First-principles data

## B_Si substitutional impurity at the PtSi(001)∥Si(001) interface, incorporated dose: 0.84x10^14 at/cm2
hybrid DFT (HSE06) results
remark: another sort of site lies lower; an idealized interface; the same calculation in r2SCAN failed its lab check
energy change on moving the impurity from the main interface site to a substitutional site in the silicon interior: 0.83 eV
energy at the substitutional site in the third Si atomic layer relative to the main interface site: 0.48 eV
E(Si site, 1st atomic layer of Si) − E(main interface site): 0.00 eV
energy change on moving the impurity from the main interface site to the Si site in the bulk of PtSi: 1.04 eV

## Zn in place of Ga or In at the interface of In0.25Ga0.75N on GaN(0001), 2.85×10¹⁴ per cm²
DFT (r2SCAN) results
energy change on moving the impurity from the main interface site to the In site in the bulk of In₀.₂₅Ga₀.₇₅N: 0.06 eV
energy change on moving the impurity from the main interface site to the Ga site in the bulk of In₀.₂₅Ga₀.₇₅N: -0.05 eV